Calculated properties

cubic LiCu3Si (space group Fm-3m) was studied in DFT-r2SCAN, where its total magnetic moment equals 0.00 μB per formula unit. Within DFT-r2SCAN, tetragonal MgBeSn2As4 (space group I-4) is found to have a total magnetic moment of 0.00 μB per formula unit. Within DFT-PBEsol, orthorhombic Fe2Co (space group Fmmm) (remark: another spin order may be lower) is found to have a magnetic moment per formula unit of 6.80 μB. Within DFT-r2SCAN, trigonal Zr3Cd2B4 (space group P-3m1) is found to have a net magnetic moment per formula unit of 0.00 μB. Within DFT-r2SCAN, hexagonal HfCuGa (space group P63/mmc) is found to have a total magnetic moment of 0.00 μB per formula unit. Within DFT-PBE, rhombohedral Cr3Mn7Al16 (space group R3m) (remark: another spin order may be lower) is found to have a total spin moment of 6.37 μB/formula unit. ThCl4 (space group I41/amd) was studied in DFT-r2SCAN, where its magnetic moment equals 0.00 μB per formula unit. MnFeSe2 (space group P-4m2) was studied in r²SCAN+D3(BJ) (remark: other calculations of this phase find no net moment), where its magnetic moment equals 4.06 μB/formula unit. tetragonal Co2Pd2Cu (space group I4mm) was studied in AM05 (remark: another spin order may be lower), where its total magnetic moment equals 3.73 μB/formula unit. rhombohedral Y2NS (space group R-3m) was studied in DFT-r2SCAN, where its net magnetic moment per formula unit equals 0.00 μB. Within DFT-PBE, rhombohedral PtNiO2 (space group R-3m) (remark: not the ground state; doubtful: the run may have ended in a false, metastable or unconverged electronic or spin state) is found to have a total magnetic moment per formula unit of 0.00 μB. Within HSE06+D3, rhombohedral BiSbTe3 (space group R3m) is found to have a total magnetic moment per formula unit of 0.00 μB. Within r²SCAN+rVV10, triclinic C10H12Br4CoN2 (space group P-1) is found to have a magnetic moment per formula unit of 3.00 μB. Within r²SCAN+U, triclinic MnTi7F24 (space group P-1) (remark: the magnetic order is undecided) is found to have a net magnetic moment of 11.00 μB/formula unit. tetragonal DyNi2P2 (space group I4/mmm) was studied in MS0 (remark: other calculations of this phase find no net moment), where its magnetic moment equals 4.77 μB/formula unit. half-Heusler ScPtSn was studied in DFT-r2SCAN, where its net moment equals 0.00 μB/formula unit. Within DFT-r2SCAN, YRh3B2 (space group P6/mmm) is found to have a total spin moment per formula unit of 0.00 μB. monoclinic CdMnS2 (space group Cm) was studied in vdW-DF-cx (remark: another spin order may be lower), where its magnetic moment per formula unit equals 5.0 μB. Within r²SCAN+rVV10, tetragonal SnGeO4 (space group I-4) is found to have a magnetic moment per formula unit of 0.00 μB. Within DFT-r2SCAN, LiLaAl (space group Imma) is found to have a total magnetic moment of 0.26 μB per formula unit. triclinic Au2SnO4 (space group P1) was studied in r²SCAN+rVV10, where its magnetic moment equals 0.00 μB per formula unit. Within WC, CoPt (space group Pm-3m) (remark: another spin order may be lower) is found to have a net magnetic moment of 2.23 μB/formula unit. monoclinic Sc3CuGa3 (space group C2/m) was studied in DFT-r2SCAN, where its total magnetic moment equals 0.00 μB per formula unit. rhombohedral BiClF2 (space group R3m) was studied in vdW-DF-cx, where its total magnetic moment equals 0.00 μB/formula unit. Within DFT-HSE06, orthorhombic RbKNb2O6 (space group Imm2) is found to have a magnetic moment of 0.00 μB/formula unit. Within DFT-r2SCAN, orthorhombic MnNiSiO4 (space group Pnma) is found to have a magnetic moment per formula unit of 0.00 μB. monoclinic Mg2TaN3 (space group P21/c) was studied in DFT-r2SCAN, where its magnetic moment per formula unit equals 0.00 μB. Within r²SCAN+rVV10, tetragonal Cs3Ca2F7 (space group I4/mmm) is found to have a net magnetic moment of 0.00 μB per formula unit. Fe4CoPd2Ni (space group P4mm) was studied in DFT-r2SCAN (remark: another spin order may be lower), where its net magnetic moment equals 15.16 μB/formula unit. tetragonal ZnBe2N2 (space group P-4m2) was studied in r²SCANh, where its net moment equals 0.00 μB per formula unit. CdAlSbS (space group R3m) was studied in r²SCAN+rVV10, where its net magnetic moment equals 0.00 μB per formula unit. Mn2FeSbO6 (space group P21/c) was studied in r²SCAN+U, where its total spin moment equals 0.00 μB per formula unit.